## NaLiIn2Te4 [I422, No. 97]
DFT (PBEsol) results
cell volume V: 465.2 Å³
number of formula units Z: 2

## PbSnO3 [R-3, No. 148]
HSE06 hybrid DFT results
remark: doubtful: it relaxed to a cell whose proportions differ from the given one's by over 8%
cell volume (hexagonal axes): 561.1 Å³
number of atoms in the cell: 30
volume per atom: 18.70 Å³

## NiCo5Pd2 [P3m1]
MACE-MPA-0 (machine-learned potential) results
volume of the unit cell: 97.95 Å³
number of atoms in the cell: 8
volume per atom: 12.24 Å³

## ZrCuSiAs [P4/nmm, No. 129]
DFT (PBEsol) results
unit cell volume (Z = 2): 125.7 Å³
volume per atom: 15.71 Å³

## MnSiCl6 [R3]
DFT-LDA results
unit cell volume (hexagonal axes, Z = 3): 502.0 Å³
volume per atom: 20.92 Å³

## Ta3Mo5 [Cmmm, No. 65]
rev-vdW-DF2 results
unit cell volume (16 atoms): 261.8 Å³

## BeMg3S2Se2 [R3m, No. 160]
r2SCAN meta-GGA results
unit cell volume (hexagonal axes): 532.4 Å³
number of formula units Z: 3

## SnCdS2 [P-3m1]
DFT (PBEsol) results
cell volume (4 atoms): 88.54 Å³

## Al2NP [Amm2, No. 38]
PBE+D3(BJ) results
volume of the unit cell (Z = 2): 113.7 Å³

## Rh2AlSi2 [P-3m1]
r2SCAN+rVV10 results
cell volume: 71.36 Å³
number of formula units Z: 1

## Sr2PtZn [P21/m]
PET-OMAD-S (machine-learned potential) results
unit cell volume (8 atoms): 219.1 Å³

## Al5N3O3 [Pmm2, No. 25]
SCAN results
volume of the unit cell: 123.5 Å³
number of atoms in the cell: 11

## In3GaTeS3 [Pm, No. 6]
r2SCAN meta-GGA results
unit cell volume (8 atoms): 208.8 Å³

## Ba3NF3 [Pm-3m]
vdW-DF3-opt2 results
volume of the conventional unit cell: 168.1 Å³
number of atoms in the cell: 7
volume per atom: 24.02 Å³

## Hf2Zr2GaSi [C2]
r2SCAN meta-GGA results
conventional cell volume: 233.9 Å³
number of formula units Z: 2

## cubic perovskite SrFeO3 [Pm-3m]
r2SCAN+U results
unit cell volume: 57.05 Å³
number of atoms in the cell: 5

## SrPtAl [P213, No. 198]
DFT (PBEsol) results
cell volume: 297.2 Å³
number of atoms in the cell: 12

## YSn5 [Cmmm, No. 65]
r2SCAN meta-GGA results
volume of the unit cell (Z = 2): 320.3 Å³

## K2NaTa3O9 [P-3m1, No. 164]
DFT (PBEsol) results
volume of the conventional unit cell (15 atoms): 188.3 Å³

## Zn2InAl3O8 [R-3m]
DFT (PBEsol) results
conventional cell volume (hexagonal axes): 430.6 Å³
number of formula units Z: 3

## KIBr2 [P4/mmm, No. 123]
r2SCAN+rVV10 results
unit cell volume: 156.5 Å³
number of formula units Z: 1

## Ag3BO3 [R32, No. 155]
DFT (PBEsol) results
volume of the unit cell (hexagonal axes, 21 atoms): 269.4 Å³

## Ba4PdAs2 [I-42d, No. 122]
r2SCAN+rVV10 results
conventional cell volume (28 atoms): 956.2 Å³
volume per atom: 34.15 Å³

## Co2RuSb4 [P21/c, No. 14]
r2SCAN+rVV10 results
conventional cell volume: 1053 Å³
number of formula units Z: 8
volume per atom: 18.81 Å³